GGA-PBEsol run on TeO2 (P43212) finished: unit cell volume (Z = 4) = 173.0 Å³
BEEF-vdW run on strontium bismuth oxide (Sr2Bi2O7) (Fd-3m) finished: volume of the conventional unit cell = 1418 Å³, number of formula units Z = 8
MACE-MPA-0 (machine-learned potential) run on scandium niobium vanadium silicide (Sc4NbV3Si4) (I-42m) finished: unit-cell volume = 412.0 Å³, number of formula units Z = 2
PET-OMAD-S (machine-learned potential) run on sodium strontium silver chloride (NaSr2AgCl6) (R3) finished: conventional cell volume (hexagonal axes) = 821.3 Å³, number of formula units Z = 3
GGA-PBEsol run on In4Ga2N3As3 (Cm) finished: unit cell volume (Z = 2) = 464.9 Å³
PET-OMat-S (machine-learned potential) run on Ag2SbAlTe4 (I-4) finished: unit cell volume (Z = 2) = 556.2 Å³, volume per atom = 34.76 Å³
PET-OMat-S (machine-learned potential) run on Co2SbAsSe2 (P21) finished: volume of the unit cell (12 atoms) = 206.1 Å³
r²SCAN run on Mg3Pt2Ag (P4/mmm) finished: cell volume (Z = 1) = 97.97 Å³
AM05 run on Cs2SiCl5I (I4mm) finished: conventional cell volume = 591.8 Å³, number of atoms in the cell = 18
r²SCAN run on lanthanum ruthenium silicide (LaRuSi) (P4/nmm) finished: conventional cell volume (6 atoms) = 129.7 Å³
GGA-PBEsol run on HfNbPd (P4/nmm) finished: cell volume V (Z = 2) = 105.8 Å³
SevenNet-l3i5 (machine-learned potential) run on CsBH2F2 (P1) finished: volume of the conventional unit cell (Z = 2) = 224.2 Å³, volume per atom = 18.68 Å³